First-principles data

Task: estimate the r2SCAN+rVV10 result for fcc Al(111) deposited on antifluorite Na2Te(111) (remark: this method failed a lab check: work of separation).
Answer: interface separation energy 0.365 J m-2

Q: What does r2SCAN+rVV10 give for rutile-type MgF2(100) covered by Nb(110) (remark: this method failed a lab check: a work of adhesion's change between two substrates)?
A: The work of interfacial separation per unit area is 0.67 J m-2, the work of adhesion W_ad (at most 2γ_metal) is 0.67 J m-2 and the contact angle θ is 137 deg.